Computed values

1. ZrMo2O8 (space group C2/c), -2.25% uniaxial strain along [001], other dimensions held: r2SCAN frequency of the lowest Γ-point optical mode (negative values denote imaginary frequencies) 66.24 cm^-1, average electronic part of the relative permittivity 4.599, static refractive index n(0) averaged over directions 2.145
2. rhombohedral CdSiF6 (space group R-3): HSE06 frequency of the lowest Γ-point optical mode (negative values denote imaginary frequencies) 88.29 cm^-1
3. trigonal TaWSe3Te (space group P3m1), (0001) biaxial strain, ε = +1.5%: rVV10 frequency of the lowest Γ-point optical mode (negative values denote imaginary frequencies) 17.91 cm^-1
4. BaAgIn2Ge (space group Imm2): PBEsol frequency of the lowest Γ-point optical mode (negative values denote imaginary frequencies) 21.73 cm^-1, electron-phonon mass enhancement parameter λ 0.422, mean free path of electrons at 300 K 8.785 nm
5. tetragonal Ti2Nb2Ru (space group I4/mmm): PET-OMat-S (machine-learned potential) frequency of the lowest Γ-point optical mode (negative values denote imaginary frequencies) 69.86 cm^-1
6. tetragonal Y2LuAlO (space group P4/mmm), at 10 GPa: HSE06 frequency of the lowest Γ-point optical mode (negative values denote imaginary frequencies) 134.1 cm^-1
7. monoclinic GeTe2 (space group P21/c): rVV10 frequency of the lowest Γ-point optical mode (negative values denote imaginary frequencies) 25.33 cm^-1
8. orthorhombic IrNi5 (space group Cmmm), (010) biaxial strain, ε = -2.25%: r2SCAN frequency of the lowest Γ-point optical mode (negative values denote imaginary frequencies) 143.4 cm^-1
9. cubic Sc4PSe3 (space group Pm-3m), (111) biaxial strain, ε = +1%: PET-OMAD-S (machine-learned potential) frequency of the lowest Γ-point optical mode (negative values denote imaginary frequencies) 74.89 cm^-1
10. Li5PS (space group P4/mmm), +0.8% uniaxial strain along [001]: PBEsol frequency of the lowest Γ-point optical mode (negative values denote imaginary frequencies) 168.4 cm^-1, average electronic part of the relative permittivity 5.821, static refractive index n(0) averaged over directions 2.413, signed birefringence (nε − nω) -0.007
11. rock salt ZnO, +1% strain applied along the [001] axis: HSE06 frequency of the lowest Γ-point optical mode (negative values denote imaginary frequencies) 199.3 cm^-1
12. rhombohedral RbYSeTe (space group R3m): PBEsol frequency of the lowest Γ-point optical mode (negative values denote imaginary frequencies) 68.50 cm^-1, average electronic part of the relative permittivity 6.389, average κL at 300 K 2.340 W/m·K, in-plane (⊥ c) lattice thermal conductivity at 300 K 2.695 W/m·K, phonon thermal conductivity along the c-axis at 300 K 1.630 W/m·K, average κL at 300 K (isotopically pure) 2.362 W/m·K
13. tetragonal Zn3S2Te (space group I-4m2): PBEsol frequency of the lowest Γ-point optical mode (negative values denote imaginary frequencies) 57.27 cm^-1
14. tetragonal MoIr (space group P4/mmm): PBEsol frequency of the lowest Γ-point optical mode (negative values denote imaginary frequencies) 143.3 cm^-1
15. monoclinic ZrS3 (space group P21/m): HSE06+D3(BJ) frequency of the lowest Γ-point optical mode (negative values denote imaginary frequencies) 86.56 cm^-1
16. tetragonal Na2HgSiS4 (space group I-42m): PET-OMat-S (machine-learned potential) frequency of the lowest Γ-point optical mode (negative values denote imaginary frequencies) 45.68 cm^-1
17. monoclinic ordered Sn0.5Ge0.25Si0.25 (space group C2): r2SCAN frequency of the lowest Γ-point optical mode (negative values denote imaginary frequencies) 58.97 cm^-1
18. Ag2ZnGeTe4 (space group I-42m): PBEsol frequency of the lowest Γ-point optical mode (negative values denote imaginary frequencies) 33.59 cm^-1, average κL at 300 K 2.039 W/m·K, in-plane (⊥ c) lattice thermal conductivity at 300 K 2.176 W/m·K, phonon thermal conductivity along the c-axis at 300 K 1.764 W/m·K, average κL at 300 K (isotopically pure) 2.057 W/m·K
19. rhombohedral HfCoNiSi3 (space group R3m), at 2 GPa: PBEsol frequency of the lowest Γ-point optical mode (negative values denote imaginary frequencies) 114.2 cm^-1
20. orthorhombic CaPtPb2O6 (space group Cmmm): HSE06 frequency of the lowest Γ-point optical mode (negative values denote imaginary frequencies) 76.61 cm^-1
21. orthorhombic Ba6NaCd2In3 (space group Immm), (010) biaxial strain, ε = +1%: r2SCAN frequency of the lowest Γ-point optical mode (negative values denote imaginary frequencies) 24.30 cm^-1
22. monoclinic NbPt4Pd2 (space group C2/m): PET-OMAD-S (machine-learned potential) frequency of the lowest Γ-point optical mode (negative values denote imaginary frequencies) 94.56 cm^-1
23. triclinic Cd4Zn2Se2Te3S (space group P1): Stillinger-Weber (force field) frequency of the lowest Γ-point optical mode (negative values denote imaginary frequencies) 65.19 cm^-1
24. tetragonal ordered In0.6Al0.4P (space group I-4m2), (001) biaxial strain, ε = -1%: PBEsol frequency of the lowest Γ-point optical mode (negative values denote imaginary frequencies) 54.60 cm^-1